crystal, symmetry, system, theory, remark, result
Li8TeSe3O16, P2, "neutral missing lithium atom (VLi) (site 5 of 5), periodic cell with 28 atoms", r²SCAN, -, net magnetic moment of the simulation cell (spin only) 1.002 Bohr magnetons
rubidium magnesium iridium chloride RbMgIrCl6, P312, "neutral missing chlorine atom (VCl), periodic cell with 27 atoms", r²SCAN+D3(BJ)-ATM, -, net magnetic moment of the simulation cell (spin only) 1 Bohr magnetons; largest single-site spin moment (m_max) 0.616 Bohr magnetons
Cs4KCuO2Se, P4/mmm, "neutral Cu-on-Se antisite, 36-atom cell", PBEsol, doubtful, net magnetic moment of the simulation cell (spin only) 0.500 Bohr magnetons; largest single-site spin moment (m_max) 0.050 Bohr magnetons
Mn2CoAl, F-43m, "Zn substituting for Al, 12.5% Zn", r²SCAN+rVV10, "doubtful: the run may have ended in a false, metastable or unconverged electronic or spin state", net magnetic moment of the simulation cell (spin only) 63 Bohr magnetons; largest single-site spin moment (m_max) 3.626 Bohr magnetons
ZrGeO4, I41/a, "zirconium-site vanadium, substituted fraction x = 1/8", r²SCAN+D3(BJ), -, net magnetic moment of the simulation cell (spin only) 1 Bohr magnetons; largest single-site spin moment (m_max) 0.972 Bohr magnetons
β-Al2TiO5, Cmcm, "aluminum-site nickel (NiAl), 12.5% Ni doping", DD-RSH-CAM, -, net magnetic moment of the simulation cell (spin only) 1 Bohr magnetons
CsAuI4O12, C2, "oxygen-site nitrogen (NO) (site 3 of 6), 2.78% N doping", PBEsol, -, net magnetic moment of the simulation cell (spin only) 1 Bohr magnetons; largest single-site spin moment (m_max) 0.618 Bohr magnetons
zirconium vanadium telluride ZrVTe4, -, "neutral missing tellurium atom (Va_Te) (next to 1 V and 2 Zr) in a sheet, periodic cell with 36 atoms", PBEsol, doubtful, net magnetic moment of the simulation cell (spin only) 8.171 Bohr magnetons
SeO2, P212121, "oxygen-site phosphorus (PO) (1-fold site), substituted fraction x = 1/16", rVV10, -, net magnetic moment of the simulation cell (spin only) 1 Bohr magnetons; largest single-site spin moment (m_max) 0.493 Bohr magnetons
LiSr3IrO6, R-3c, "La substituting for Sr, 1 in 12", HSE06, -, net magnetic moment of the simulation cell (spin only) 7 Bohr magnetons; largest single-site spin moment (m_max) 0.999 Bohr magnetons
NiWO4, P2/c, "As substituting for W, 25% As", BEEF-vdW, not the ground state, net magnetic moment of the simulation cell (spin only) 7 Bohr magnetons; largest single-site spin moment (m_max) 1.517 Bohr magnetons
Ga2Al2NP3, P3m1, "phosphorus-site carbon (CP) (next to 1 Al and 3 Ga), 16.7% C doping", PBEsol, doubtful, net magnetic moment of the simulation cell (spin only) 0.107 Bohr magnetons; largest single-site spin moment (m_max) 0.021 Bohr magnetons
K5H4F, Immm, "fluorine-site oxygen (OF), substituted fraction x = 1/5", r²SCAN, -, net magnetic moment of the simulation cell (spin only) 1 Bohr magnetons; largest single-site spin moment (m_max) 0.928 Bohr magnetons
δ-AuSn, P63/mmc, "Re substituting for Sn, 1 in 16", v2-sregTM, doubtful, net magnetic moment of the simulation cell (spin only) 2.635 Bohr magnetons
M-type GdTaO4, C2/c, "tantalum-site rhenium (ReTa), 25% Re doping", TASK, -, net magnetic moment of the simulation cell (spin only) 30 Bohr magnetons; largest single-site spin moment (m_max) 6.761 Bohr magnetons
Sr2TeBr2, P-3m1, "neutral missing bromine atom (VBr), periodic cell with 30 atoms", r²SCAN+D4, -, net magnetic moment of the simulation cell (spin only) 1 Bohr magnetons; largest single-site spin moment (m_max) 0.038 Bohr magnetons